CrAgBr₄ (P2/m) / r2SCAN+U+rVV10 / first-neighbor distance r(Cr–Br) 2.52 Å / first-neighbor distance r(Ag–Br) 2.81 Å
Pb₄MgS₅ (Immm), neutral vacant Pb site (site 2 of 2), 30 atoms per supercell / HSE / theoretical max. energy gap near E_F 1.200 eV / theoretical gap between the highest occupied and lowest unoccupied levels 0.000 eV
InGeAsS (P3m1) / r2SCAN+rVV10 / theoretical E_g 0.83 eV
Ni₉V₂Si (P4/mmm) / r2SCAN + SOC / V orbital moment for magnetization along the c axis -0.012 μB / orbital contribution to the V magnetic moment with spins oriented along the a axis -0.011 μB